Q: What does GGA-PBEsol give for Al<sub>3</sub>AsSb<sub>2</sub> [I-4m2, tetragonal]?
A: The elastic constant C33 is 87.26 GPa, the elastic constant C44 is 40.26 GPa, the Poisson's ratio (Hill average) is 0.272, the Vickers hardness (empirical estimate) is 4.791 GPa, the longitudinal speed of sound in a polycrystal is 4.965 km/s and the transverse speed of sound in a polycrystal is 2.781 km/s.